Simulation summary

1. Na3Cr4O8 (R-3m): r2SCAN cell volume (hexagonal axes) 466.2 Å³, number of atoms in the cell 45, volume per atom 10.36 Å³
2. V5CuOs4 (P4/mmm, tetragonal): PET-OMat-S (machine-learned potential) cell volume (Z = 1) 136.2 Å³